Calculated properties

## Pb2CoVO5 [#62]
r²SCAN+U results
unit cell volume (Z = 4): 479.2 Å³

## Tl3CrBr3Cl2 [#15]
r²SCAN+U+rVV10 results
unit cell volume (36 atoms): 1042 Å³